rhombohedral AlB (R-3m) | r2SCAN | entropy at 298.15 K: 32.20 J/(mol K)
hexagonal LaTeF (P-6m2) | r2SCAN | entropy at 298.15 K: 108.75 J/(mol K)
KCdSb (P4/nmm) | PBEsol | entropy at 298.15 K: 139.68 J/(mol K)
rhombohedral AlCdSbSe (R3m) | r2SCAN | entropy at 298.15 K: 148.64 J/(mol K)
SrCa2Te3 (P-3m1) | r2SCAN | entropy at 298.15 K: 253.32 J/(mol K)
trigonal Zr<sub>2</sub>N<sub>2</sub>S (P-3m1) | r2SCAN | entropy at 298.15 K: 96.25 J/(mol K)
ScInSe2 (R-3m) | PET-OMAD-S (machine-learned potential) | entropy at 298.15 K: 168.72 J/(mol K)
trigonal Ca<sub>2</sub>SrSe<sub>3</sub> (P-3m1) | r2SCAN | entropy at 298.15 K: 220.02 J/(mol K)
rhombohedral In<sub>2</sub>CaP<sub>2</sub> (R-3m) | PBEsol | entropy at 298.15 K: 165.75 J/(mol K)
Fe3Ti2Si (P-3m1) | PBEsol (remark: doubtful: differences from other cells or methods may come from unequal k-meshes, smearings or other settings) | entropy at 298.15 K: 124.14 J/(mol K)
hexagonal calcium oxide (CaO) (P6<sub>3</sub>/mmc) | r2SCAN | entropy at 298.15 K: 40.00 J/(mol K) [experiment: CaO (lime, Fm-3m): standard entropy 38.2 J/(mol K)]
BaCaTe2 (R-3m) | r2SCAN | entropy at 298.15 K: 181.32 J/(mol K)
tetragonal Ga<sub>2</sub>Ru (I4/mmm) | PBEsol | entropy at 298.15 K: 92.10 J/(mol K)
ScAlN2 (R-3m) | PET-OMAD-S (machine-learned potential) | entropy at 298.15 K: 53.08 J/(mol K)
tetragonal AlLaSi (I4<sub>1</sub>md) | PET-OMAD-S (machine-learned potential) | entropy at 298.15 K: 94.80 J/(mol K)
rocksaline MoMgN<sub>2</sub>, P = 3 GPa | r2SCAN | entropy at 298.15 K: 47.48 J/(mol K)